{"compound": "ordered Ag₃In₀.₈Al₀.₂", "space_group": "P4/mmm", "method": "r²SCAN", "real part of the dielectric function at 633 nm": -20, "imaginary permittivity ε″ at 633 nm": 8.1}
{"compound": "N₂PTi₄", "space_group": "Cmcm", "method": "r²SCAN", "real part of the dielectric function at 633 nm": -4.4, "imaginary permittivity ε″ at 633 nm": 23}
{"compound": "HfNiRu2B", "space_group": "P4/mmm", "method": "r²SCAN", "real part of the dielectric function at 633 nm": 14, "imaginary permittivity ε″ at 633 nm": 21}
{"compound": "Bi2Ta3S6", "space_group": "P63/mcm", "method": "r²SCAN", "real part of the dielectric function at 633 nm": 7.4, "imaginary permittivity ε″ at 633 nm": 9.9}